[r²SCAN] PbF3 [Fm-3m]: unit cell volume (Z = 8) = 728.0 Å³
[CHGNet 0.3.0 (machine-learned potential)] wolframite InTaO4 [P2/c]: volume of the conventional unit cell (12 atoms) = 150.3 Å³
[PBE+D3] InGa2AlP4 [P-4m2]: unit cell volume = 175.9 Å³, number of atoms in the cell = 8
[r²SCAN] SrAuO2 [Cmmm]: conventional cell volume = 249.8 Å³, number of atoms in the cell = 16
[r²SCAN] tetragonal SrC2 [I4/mmm]: conventional cell volume = 114.8 Å³, number of formula units Z = 2, volume per atom = 19.13 Å³
[PBE] MoRu3 [Pm-3m]: cell volume = 56.97 Å³, number of formula units Z = 1
[PBE] BeCd3Se2Te2 [P3m1]: volume of the unit cell = 238.2 Å³, number of formula units Z = 1
[HSE06] scheelite-type CaZnF4: unit cell volume = 311.8 Å³, number of formula units Z = 4